Calculated properties

Sr2ThSi2O8 (R-3m, rhombohedral)
functional: HSE06
calculated least direct gap: 6.37 eV

CuNb2O6 (P-1, triclinic)
functional: HSE06
calculated least direct gap: 3.97 eV

Na2Hf(PO4)2 (P-3, trigonal)
functional: HSE06
calculated least direct gap: 6.92 eV
calculated band gap with spin-orbit coupling: 6.90 eV
calculated least direct gap with spin-orbit coupling: 6.90 eV

NaSc3(H2PO3)6(HPO3)2 (P-1, triclinic)
functional: HSE06
calculated least direct gap: 7.24 eV
calculated band gap with spin-orbit coupling: 7.24 eV

Li2CrUSe4 (P2/m, monoclinic)
functional: HSE06
calculated least direct gap: 0.36 eV

Sr4Cu2O7 (P21/c, monoclinic)
functional: HSE06
calculated least direct gap: 2.31 eV
calculated band gap with spin-orbit coupling: 2.18 eV

beta-NaFeO2
functional: HSE06
calculated least direct gap: 4.66 eV

β-LiVO(AsO4)
functional: HSE06
calculated least direct gap: 3.52 eV

HoOF (R-3m, rhombohedral)
functional: HSE06
remark: 4f levels left out
calculated least direct gap: 6.77 eV

Ba2LaTaO6 (P21/c, monoclinic)
functional: HSE06
calculated least direct gap: 5.20 eV
calculated band gap with spin-orbit coupling: 5.08 eV
calculated least direct gap with spin-orbit coupling: 5.18 eV

Al2Te2IBr (Cm, monoclinic)
functional: HSE06
calculated least direct gap: 2.80 eV
calculated band gap with spin-orbit coupling: 2.34 eV
calculated least direct gap with spin-orbit coupling: 2.60 eV

palmierite-type Ba3Nb2O8 (R-3m, rhombohedral)
functional: HSE06
calculated least direct gap: 6.22 eV

Na3PuI6 (C2, monoclinic)
functional: r2SCAN+rVV10
calculated least direct gap: 1.08 eV
calculated band gap with spin-orbit coupling: 0.93 eV

HfCl4 (P2/c, monoclinic)
functional: HSE06
calculated least direct gap: 5.24 eV
calculated band gap with spin-orbit coupling: 5.17 eV
calculated least direct gap with spin-orbit coupling: 5.22 eV

MnP2O7 (P21/c, monoclinic)
functional: HSE06
calculated least direct gap: 3.70 eV

Zr3V(P2O7)4 (P1, triclinic)
functional: HSE06
calculated least direct gap: 2.93 eV

CsGdNiS3 (P21/m)
functional: HSE06
calculated least direct gap: 1.19 eV

FeInAlF6 (C2)
functional: r2SCAN+U
calculated least direct gap: 3.30 eV

Li3FeN2 (Cmce, orthorhombic)
functional: HSE06
calculated least direct gap: 3.07 eV

Rb2GaF5 (P4/mmm, tetragonal)
functional: HSE06
calculated least direct gap: 7.98 eV
calculated band gap with spin-orbit coupling: 7.95 eV

BaFeN3 (Cmcm)
functional: HSE06
calculated least direct gap: 1.73 eV

AgCu2F4 (C2/c, monoclinic)
functional: HSE06
calculated least direct gap: 0.39 eV

Mg4MnTaN6 (Cm, monoclinic)
functional: r²SCAN
calculated least direct gap: 0.85 eV

Rb3Li2VF9 (C2/m, monoclinic)
functional: r2SCAN+U
calculated least direct gap: 1.46 eV

BaAgSeBr (R-3m)
functional: HSE06
calculated least direct gap: 2.49 eV
calculated band gap with spin-orbit coupling: 2.41 eV

RbKTeO3 (P321, trigonal)
functional: HSE06
calculated least direct gap: 4.93 eV
calculated band gap with spin-orbit coupling: 4.73 eV
calculated least direct gap with spin-orbit coupling: 4.92 eV

FeScO3 (Pnma, orthorhombic)
functional: HSE06
calculated least direct gap: 3.58 eV

SrLaAgTe3 (Cmcm)
functional: r2SCAN+rVV10
calculated least direct gap: 1.56 eV
calculated band gap with spin-orbit coupling: 1.12 eV

orthorhombic Ba(H2PO4)2
functional: HSE06
calculated least direct gap: 7.57 eV
calculated band gap with spin-orbit coupling: 7.57 eV

Cs2Ag2NpTe4 (C2/m, monoclinic)
functional: HSE06
calculated least direct gap: 0.91 eV

Ca(BF4)2 (I41/acd)
functional: HSE06
calculated least direct gap: 10.48 eV

rock-salt RbBr (Fm-3m)
functional: HSE06
calculated least direct gap: 5.53 eV
experiment: band gap = 7.4 eV (rocksalt)